DFT results

## tetragonal Zn₅Cu₄ in I4/mmm, tetragonal, under an applied pressure of 4 GPa
DFT (LDA) results
density of states within about 0.2 eV of the Fermi level: 0.208 states/eV per atom